formula, space group, case, method, remark, result
Co8RhSe8, Fm-3m, -, r²SCAN, -, states at the Fermi level per eV per atom of its element (Co 3d) 0.69; states at the Fermi level per eV per atom of its element (Rh 4d) 0.14; states at the Fermi level per eV per atom of its element (Se 4p) 0.17
stibioclaudetite (SbAsO3), -, substitutional Ge impurity at the As site, r²SCAN+rVV10 with HSE06 band edges, further charges may be stable, emission width at 300 K (electron capture at charge 0) 0.60 eV